First-principles data

Sr2Cd2SbAsF2 (P4mm) was studied in r²SCAN+rVV10, where its modulus of rigidity (G) equals 28 GPa and its Young modulus equals 70 GPa.
Within r²SCAN, CoAsP (P21) is found to have a P 3p orbital occupancy per atom of 3.5 and a band center ε_3p − E_VBM of occupied P states of -3.90 eV.
Within r²SCAN, MgYIr2Ga2 (P-3m1) ((0001)-plane biaxial strain: +1%) is found to have a lowest zone-centre optic mode frequency (negative when imaginary) of 72.53 cm-1.
Within r²SCAN, SmCo2In (Pmma) (remark: 4f moments left out) is found to have a d ln M/d ln V of 0.63 and a bulk modulus (K) of 88.7 GPa.
Mg3Pd (P63cm) was studied in LDA, where its average DOS within approximately ±0.4 eV of the Fermi level equals 0.421 states/eV per atom.
Within r²SCAN+U, ZnMnF4 (I41md) is found to have a largest altermagnetic splitting between spin-up and spin-down bands of 0.23 eV, an average AM spin splitting of 0.064 eV and an E(lowest non-altermagnetic order) − E(lowest altermagnetic order) of 1.7 meV per magnetic atom.
Y3Ag2Al4 (C2/m) was studied in r²SCAN, where its average Y Bader charge equals 1.58 e, its average Ag Bader charge equals -1.76 e and its average Al Bader charge equals -0.31 e.
La2Ge2Te (R-3m) was studied in GGA-PBEsol, where its formation enthalpy equals -1.12 eV/atom.